DFT results

Ta4C3 (tantalum carbide) (R3m) by r²SCAN -> cell volume V (hexagonal axes, Z = 3) 258.1 Å³, volume per atom 12.29 Å³
Sr(VO)2(PO4)2 (Fdd2) by r2SCAN+U -> unit cell volume 1380 Å³, number of atoms in the cell 120
ordered Cd0.25Hg0.25Zn0.5Se (Pm) by GAM -> volume of the unit cell 227.6 Å³, number of atoms in the cell 8
fluorite-type SrF2 by WC -> volume of the unit cell 191.3 Å³, number of formula units Z 4, volume per atom 15.94 Å³
PrTbO2Te (P4/mmm) by r²SCAN -> volume of the unit cell 206.1 Å³, number of atoms in the cell 10
Ni3TeO6 (R3) by PBE+D3 (remark: D3 may have made this false) -> unit-cell volume (hexagonal axes) 313.8 Å³, number of formula units Z 3
Hf2Si (hafnium silicide) (I4/mcm) by LDA -> conventional cell volume 213.2 Å³, number of atoms in the cell 12, volume per atom 17.76 Å³
Sr3Ca3As4P2 (P-62m) by HSE -> unit cell volume 334.2 Å³, number of atoms in the cell 12